Calculated properties

RhPt₂Ge (Fmmm, #69) by DFT-r2SCAN -> electric field gradient V_zz at Rh -3.70 ×10²¹ V/m², electric field gradient V_zz at Ge -8.15 ×10²¹ V/m², EFG asymmetry (Ge) 0.37, abs(C_Q) for Ge 38.6 MHz, position of the highest-frequency peak in the germanium NQR spectrum 6.36 MHz
Mn₅Nb₄Hf (P4/mmm, #123) by DFT-r2SCAN -> electric field gradient V_zz at Hf -4.18 ×10²¹ V/m², EFG asymmetry (Hf) 0.00, abs(C_Q) for Hf 341 MHz, position of the highest-frequency peak in the hafnium NQR spectrum 73.0 MHz
SiTeS (P21/c) by r2SCAN+rVV10 -> electric field gradient V_zz at Si -0.68 ×10²¹ V/m², EFG asymmetry (Si) 0.83, electric field gradient V_zz at Te -56.8 ×10²¹ V/m², EFG asymmetry (Te) 0.49, electric field gradient V_zz at S -12.9 ×10²¹ V/m², EFG asymmetry (S) 0.70
RbRhIrSb2 (I-4m2) by r2SCAN+rVV10 -> electric field gradient V_zz at Rb -2.93 ×10²¹ V/m², EFG asymmetry (Rb) 0.00, abs(C_Q) for Rb 9.47 MHz, position of the highest-frequency peak in the rubidium NQR spectrum 4.73 MHz, electric field gradient V_zz at Rh 3.37 ×10²¹ V/m², EFG asymmetry (Rh) 0.00
Rh₃TmC (Pm3̄m, #221) by DFT-r2SCAN -> electric field gradient V_zz at Tm 0.00 ×10²¹ V/m², electric field gradient V_zz at Rh 0.69 ×10²¹ V/m², EFG asymmetry (Rh) 0.00, electric field gradient V_zz at C 0.00 ×10²¹ V/m²
C₂₁H₁₄FIO₂S (P1̄, #2) by r2SCAN+rVV10 -> electric field gradient V_zz at S -20.0 ×10²¹ V/m², EFG asymmetry (S) 0.19, abs(C_Q) for S 33.6 MHz, position of the highest-frequency peak in the sulfur NQR spectrum 16.9 MHz, electric field gradient V_zz at I 106 ×10²¹ V/m², EFG asymmetry (I) 0.04
NiMnScP₂ (I4̄m2, #119) by DFT-r2SCAN -> electric field gradient V_zz at Sc -1.18 ×10²¹ V/m², EFG asymmetry (Sc) 0.00, abs(C_Q) for Sc 6.29 MHz, position of the highest-frequency peak in the scandium NQR spectrum 1.35 MHz, electric field gradient V_zz at Mn -1.59 ×10²¹ V/m², EFG asymmetry (Mn) 0.00
In4As3P (P-43m) by r2SCAN+rVV10 -> electric field gradient V_zz at In -0.76 ×10²¹ V/m², EFG asymmetry (In) 0.00, abs(C_Q) for In 14.2 MHz, position of the highest-frequency peak in the indium NQR spectrum 2.37 MHz, electric field gradient V_zz at As -1.32 ×10²¹ V/m², EFG asymmetry (As) 0.00
BaSrNiCu (R3m) by r2SCAN+rVV10 -> electric field gradient V_zz at Cu 5.15 ×10²¹ V/m², EFG asymmetry (Cu) 0.00, abs(C_Q) for Cu 27.4 MHz, position of the highest-frequency peak in the copper NQR spectrum 13.7 MHz
Zr6NiTe2 (P-62m) by DFT-r2SCAN -> electric field gradient V_zz at Ni 2.20 ×10²¹ V/m², EFG asymmetry (Ni) 0.00, abs(C_Q) for Ni 8.63 MHz, position of the highest-frequency peak in the nickel NQR spectrum 4.31 MHz, electric field gradient V_zz at Te -5.56 ×10²¹ V/m², EFG asymmetry (Te) 0.00
LiOH·H₂O (C2/m, #12) by r2SCAN+rVV10 -> electric field gradient V_zz at Li 0.069 ×10²¹ V/m², EFG asymmetry (Li) 0.70, abs(C_Q) for Li 0.067 MHz, position of the highest-frequency peak in the lithium NQR spectrum 0.036 MHz
Hf4VIn3 (P4/mmm) by DFT-r2SCAN -> electric field gradient V_zz at V 4.01 ×10²¹ V/m², EFG asymmetry (V) 0.00, abs(C_Q) for V 5.04 MHz, position of the highest-frequency peak in the vanadium NQR spectrum 1.08 MHz
C₄H₁₀N₈NiS₂ (C2/c, #15) by r2SCAN+rVV10 -> electric field gradient V_zz at Ni -16.6 ×10²¹ V/m², EFG asymmetry (Ni) 0.33, abs(C_Q) for Ni 65.1 MHz, position of the highest-frequency peak in the nickel NQR spectrum 33.1 MHz, electric field gradient V_zz at S 21.6 ×10²¹ V/m², EFG asymmetry (S) 0.39
Al₂Au₃Ag (C2/m, #12) by DFT-r2SCAN -> electric field gradient V_zz at Ag -4.57 ×10²¹ V/m²
potassium plumbate (K₂PbO₃) (P6₃/mcm, #193) by DFT-r2SCAN -> electric field gradient V_zz at Pb 5.32 ×10²¹ V/m², EFG asymmetry (Pb) 0.00, electric field gradient V_zz at O -9.06 ×10²¹ V/m², EFG asymmetry (O) 0.82, abs(C_Q) for O 5.61 MHz, position of the highest-frequency peak in the oxygen NQR spectrum 1.53 MHz
EuRb₂P₄O₁₂ (I4̄, #82) by DFT-r2SCAN -> electric field gradient V_zz at Rb -5.14 ×10²¹ V/m², EFG asymmetry (Rb) 0.27, abs(C_Q) for Rb 16.6 MHz, position of the highest-frequency peak in the rubidium NQR spectrum 8.40 MHz, electric field gradient V_zz at Eu -2.47 ×10²¹ V/m², EFG asymmetry (Eu) 0.00
TiAl₂CaO₆ (C2/c, #15) by DFT-r2SCAN -> electric field gradient V_zz at Ca 3.74 ×10²¹ V/m², EFG asymmetry (Ca) 0.49, abs(C_Q) for Ca 3.69 MHz, position of the highest-frequency peak in the calcium NQR spectrum 0.772 MHz, electric field gradient V_zz at Al -1.10 ×10²¹ V/m², EFG asymmetry (Al) 0.34
Rh₂ZrY (P4/mmm, #123) by DFT-r2SCAN -> electric field gradient V_zz at Rh 2.14 ×10²¹ V/m², EFG asymmetry (Rh) 0.25
Ba₂CuMnP₄O₁₄ (P1, #1) by r2SCAN+U -> electric field gradient V_zz at Cu -17.4 ×10²¹ V/m², EFG asymmetry (Cu) 0.06, abs(C_Q) for Cu 92.6 MHz, position of the highest-frequency peak in the copper NQR spectrum 46.3 MHz, electric field gradient V_zz at Mn 7.55 ×10²¹ V/m², EFG asymmetry (Mn) 0.14
MgZrN2 (R-3m) by DFT-r2SCAN -> electric field gradient V_zz at Mg 0.00 ×10²¹ V/m², electric field gradient V_zz at Zr 2.07 ×10²¹ V/m², EFG asymmetry (Zr) 0.00, abs(C_Q) for Zr 8.79 MHz, position of the highest-frequency peak in the zirconium NQR spectrum 2.64 MHz, electric field gradient V_zz at N 0.172 ×10²¹ V/m²
La₆CS₅ (C2/m, #12) by DFT-r2SCAN -> electric field gradient V_zz at C 0.02 ×10²¹ V/m²
C2H8Co2O8P2 (P21/c) by r2SCAN+rVV10 -> electric field gradient V_zz at Co 10.7 ×10²¹ V/m², EFG asymmetry (Co) 0.37, abs(C_Q) for Co 109 MHz, position of the highest-frequency peak in the cobalt NQR spectrum 23.0 MHz, electric field gradient V_zz at C 0.89 ×10²¹ V/m², EFG asymmetry (C) 0.34
Sn₂Sc₂Sr₂O (I4/mmm, #139) by DFT-r2SCAN -> electric field gradient V_zz at Sr 2.32 ×10²¹ V/m², EFG asymmetry (Sr) 0.00, abs(C_Q) for Sr 17.1 MHz, position of the highest-frequency peak in the strontium NQR spectrum 2.85 MHz, electric field gradient V_zz at Sc -0.95 ×10²¹ V/m², EFG asymmetry (Sc) 0.79
Tl₆Te₃S (C2/m, #12) by r2SCAN+rVV10 -> electric field gradient V_zz at S -4.06 ×10²¹ V/m², EFG asymmetry (S) 0.88, abs(C_Q) for S 6.81 MHz, position of the highest-frequency peak in the sulfur NQR spectrum 3.82 MHz
PtLiCsBr₆ (P312, #149) by r2SCAN+rVV10 -> electric field gradient V_zz at Cs -7.31 ×10²¹ V/m², EFG asymmetry (Cs) 0.00, abs(C_Q) for Cs 0.606 MHz, position of the highest-frequency peak in the cesium NQR spectrum 0.130 MHz, electric field gradient V_zz at Li 0.022 ×10²¹ V/m², EFG asymmetry (Li) 0.00
C8H8N2O (P-1) by r2SCAN+rVV10 -> electric field gradient V_zz at O -12.6 ×10²¹ V/m², EFG asymmetry (O) 0.74, abs(C_Q) for O 7.82 MHz, position of the highest-frequency peak in the oxygen NQR spectrum 2.16 MHz
AlZn₅ (Cmmm, #65) by DFT-r2SCAN -> electric field gradient V_zz at Al 0.02 ×10²¹ V/m²
Pt₃Fe₂ (Fdd2, #43) by DFT-r2SCAN -> electric field gradient V_zz at Fe -2.33 ×10²¹ V/m², EFG asymmetry (Fe) 0.63
AuMg₂SrGe (I4mm, #107) by DFT-r2SCAN -> electric field gradient V_zz at Sr 4.98 ×10²¹ V/m², EFG asymmetry (Sr) 0.00, abs(C_Q) for Sr 36.8 MHz, position of the highest-frequency peak in the strontium NQR spectrum 6.13 MHz, electric field gradient V_zz at Mg -0.23 ×10²¹ V/m², EFG asymmetry (Mg) 0.87
Sc₅YAs₆ (C2/m, #12) by DFT-r2SCAN -> electric field gradient V_zz at Y 0.08 ×10²¹ V/m², EFG asymmetry (Y) 0.21
Ga5Sn (Immm) by DFT-r2SCAN -> electric field gradient V_zz at Sn -11.4 ×10²¹ V/m², EFG asymmetry (Sn) 0.80
rhombohedral europium oxyfluoride by DFT-r2SCAN -> electric field gradient V_zz at O -0.162 ×10²¹ V/m², EFG asymmetry (O) 0.00, abs(C_Q) for O 0.100 MHz, position of the highest-frequency peak in the oxygen NQR spectrum 0.030 MHz, electric field gradient V_zz at F 1.28 ×10²¹ V/m², EFG asymmetry (F) 0.00